hybrid DFT (HSE06) gives C20H14N6PdS4 [#2] a calculated band gap Eg of 1.08 eV.
MS0 predicts that Pt2Cd [#164] has a calculated band gap Eg of 0.00 eV.
DFT (r2SCAN) gives Er2CoGa8 [#123] (remark: 4f levels left out) a calculated band gap Eg of 0.00 eV.
DFT (r2SCAN) predicts that Bi31OsO32Se16 [#99] has a calculated band gap Eg of 0.69 eV.